Simulation summary

According to DFT (r2SCAN), AgIrF6 (P42/mcm) has a net spin moment of 0.00 Bohr magnetons per atom. At the DFT (r2SCAN) level, Na3Pt13B2 (P6/mmm) shows a net spin moment of 0.00 Bohr magnetons per atom. According to DFT (PBE), InTaSe2 (R-3m) has a net spin moment of 0.00 Bohr magnetons per atom. According to DFT (r2SCAN), LaPtSb2 (P4/nmm) has a net spin moment of 0.00 Bohr magnetons per atom.